crystal; space group; theory; average interband ε2 from 800 to 2500 nm; volume-normalized absorption cross-section of a small spherical particle in water, averaged over λ = 700–1350 nm [μm² per μm³]; volume-normalized absorption cross-section of a small spherical particle in water, averaged over λ = 400–700 nm [μm² per μm³]
Sc4Ni3Al16; P4/mmm; r²SCAN; 35.6; 4.4; 11.6
HfNb5C6; C2/m; r²SCAN; 19.5; 7.6; 18.8
V5GaC2; Immm; r2SCAN+rVV10; 44.9; 4.7; 13.1